Simulation summary

1. NbCoSi2 (P4/nmm, no. 129): PBEsol volume per atom 13.4 Å3/atom
2. La4RhZn3 (P4/mmm, no. 123): r2SCAN wavelength of the dip in R(λ) 610 nm, R at the reflectance dip 54 %
3. In2SnSe4 (C2/m, no. 12): r2SCAN+rVV10 indium 5s occupation number per atom 1.0, indium 5s band centre (filled states only, Fermi level at zero) -6.50 eV, indium 5p occupation number per atom 1.6, tin 5s occupation number per atom 1.9, tin 5s band centre (filled states only, Fermi level at zero) -6.06 eV, tin 5p occupation number per atom 1.7
4. BiZr2Se6 (C2/m, no. 12): r2SCAN+rVV10 elastic stiffness C11 51.7 GPa, elastic stiffness C12 17.3 GPa, elastic stiffness C13 32.0 GPa, elastic stiffness C22 89.4 GPa, elastic stiffness C23 28.1 GPa, elastic stiffness C33 53.5 GPa
5. CrNb12O10 (P4/mmm, no. 123), double counting: following, bands: pbesol, kelvin: 600: PBEsol+DMFT at 600 K, paramagnetic DMFT spectral gap in the paramagnetic state 0.0 eV, DMFT long-time local moment along one axis in the paramagnetic state, maximum over sites 2.61 Bohr magnetons, maximum instantaneous local moment along a single axis (DMFT) 3.15 Bohr magnetons
6. Pt3In2Ge (Cmcm, no. 63): r2SCAN worst-axis resistivity scaling figure of merit ρ_0 × λ 20.1 ×10⁻¹⁶ Ω m²
7. YRh5 (P6/mmm, no. 191), (10-11)-oriented surface, outermost layer Rh, subsurface Rh and Rh: r2SCAN vacuum work function 4.50 eV
8. ZrPdAs (P31m, no. 157), titanium at the zirconium position, 1 in every 9 substituted: r2SCAN substitution energy E_sub 0.68 eV
9. WOF3 (P2_12_12_1, no. 19), at T = 300 K: r2SCAN+U 50% quantile of the κ_L-weighted phonon frequency distribution for a 100 nm grain size 46 1/cm, 90% quantile of the κ_L-weighted phonon frequency distribution for a 100 nm grain size 364 1/cm
10. CuMn5Cl12 (C2/m): r2SCAN+U+rVV10 shifted to the HSE06 gap refractive index (589 nm, 40° from c) 1.87, refractive index for 589 nm light polarised at an angle of 30° to the a-axis 2.02, refractive index for 589 nm light polarised parallel to the b-axis 2.27
11. GdN (Fm-3m): r2SCANh net magnetic moment μ 3.50 μB/atom; vs measured: saturation moment per atom 3.3 μB (0 K)
12. Zn2Ga6Sn (P4/mmm): r2SCAN volume per atom 18.4 Å3/atom
13. Zr8NO2, (10-10) film, approximately 12 Å thick, indexed in the unit cell of the ordered structure: TM vacuum work function 3.22 eV
14. CoPdNi2 (P-6m2, no. 187), copper at the palladium position, 1 in every 9 substituted: r2SCAN (remark: doubtful) total spin magnetic moment of the cell 33.7 Bohr magnetons
15. Al4PAs2Sb (I-42m), +1% uniaxial strain along [100]: PBEsol frequency of the lowest Γ-point optical mode (negative values denote imaginary frequencies) 84.56 1/cm, isotropic average of the lattice thermal conductivity tensor at 300 K 30.36 W m-1 K-1, phonon thermal conductivity κ_ph in the plane normal to c at 300 K 31.39 W m-1 K-1, c-axis lattice thermal conductivity at 300 K 28.29 W m-1 K-1, Tr(κ_L)/3 at 300 K with zero isotopic mass variance 30.76 W m-1 K-1
16. BaFe2(P2O7)F2 (Pmmn, no. 59): HSE06 calculated bandgap 4.14 eV
17. HfPdPt2 (P4/mmm, no. 123): r2SCAN calculated band gap including spin-orbit coupling 0.00 eV
18. ZrAg3 (Pmmn, no. 59): r2SCAN Drude plasma frequency 3.73 eV, v_F,rms 3.85 ×10⁵ m/s, product of electrical resistivity ρ and carrier mean free path λ 14.5 ×10⁻¹⁶ Ω m², minimum plasma energy ħω_p 3.22 eV, maximum plasma frequency 4.57 eV, ρ × λ (best axis) 9.60 ×10⁻¹⁶ Ω m²
19. KBeSb (P-6m2): AM05 heat of formation -0.17 eV per atom
20. AgAuCuVTe4 (P222, no. 16): HSE06 theoretical density 6.321 g cm⁻³, mean nearest-neighbor separation 2.598 Å, a 6.083 Å, cell length b 6.186 Å, lattice parameter c 6.490 Å, mean interatomic distance between silver and its 4 nearest neighbouring atoms 2.750 Å
21. Hf3SSe3Te2 (P3m1), Sb substituting for S, 1 in 4: TM (remark: doubtful: it includes the strain energy of another functional's geometry) substitution energy E_sub 2.89 eV
22. CsLiHfS3 (Cmcm): HSE06 calculated bandgap 2.50 eV
23. SnS (Cmc21), (010) surface, ending in Sn over S, from the bulk band edges: r2SCAN+rVV10 surface ionization potential (IP) 4.71 eV; vs measured: SnS (Pnma): surface ionisation energy 4.71 eV (single crystal, 300 K, XPS)
24. SiGeO4 (C222_1, no. 20): PET-OMAD-S (machine-learned potential) isotropic shear modulus μ (Hill approximation) 28.73 GPa, Hill Young's modulus E_H 54.61 GPa, maximum phonon frequency at Γ (simulation cell) 1082 1/cm, energy of mixing ΔE_mix (reference states: SiO2 and GeO2, both in space group P41212) 13.30 meV per atom, VRH Poisson's ratio -0.050, longitudinal acoustic velocity (polycrystalline average) 4.188 km/s
25. La2Ru3 (Fdd2, no. 43): r2SCAN interband contribution to ε_2 at 3 eV 21, interband contribution to ε_2 at 5 eV 8.8
26. Ca2CdO3 (P-3m1, no. 164), using the Ca2MgO3 cell parameters: DD-PBE0 calculated bandgap 5.02 eV
27. Co2MnAl (Fm-3m, no. 225), (111)-oriented surface, outermost layer half a layer of Mn, subsurface Co: r2SCAN γ_surf 2.70 J m-2
28. BeZn2CdTe4 (Pm, no. 6): PBEsol frequency of the lowest Γ-point optical mode (negative values denote imaginary frequencies) 40.65 1/cm
29. C14H22I2N2O4PtS2 (P-1, no. 2): r2SCAN+rVV10 mean atoms-in-molecules (AIM) basin volume for N 11.3 Å3, mean atoms-in-molecules (AIM) basin volume for H 6.0 Å3, mean atoms-in-molecules (AIM) basin volume for Pt 24.5 Å3, mean atoms-in-molecules (AIM) basin volume for C 10.5 Å3, mean atoms-in-molecules (AIM) basin volume for O 17.4 Å3, mean atoms-in-molecules (AIM) basin volume for S 16.9 Å3
30. Cu2InGaSe4 (I-4, no. 82), holes: r2SCAN+SOC (remark: The undoped crystal's own electrons and holes change the coefficient by 10 μV/K or more up to 10¹⁹ per cm³ at 600 K and up to 10²⁰ at 900 K, and the second set's often at heavier doping and lower temperature too. Those values, of which some even have their sign reversed, hang on the gap, and on giving electrons and holes the same relaxation time. r2SCAN usually makes a gap too narrow. HSE06 gives these bands a gap of 1.03 eV) peak thermoelectric power factor per relaxation time at 300 K for a thermopower magnitude of 100 μV/K or more 14 ×10¹⁰ W/(m K² s)
31. AlSb2Te2Cl4 (P-1, no. 2), (10-1)-oriented surface, slab: large: r2SCAN CO adsorption energy (r2SCAN) -0.19 eV
32. Ag3HgVO4 (P1, no. 1): r2SCAN+U volume per atom 15.4 Å3/atom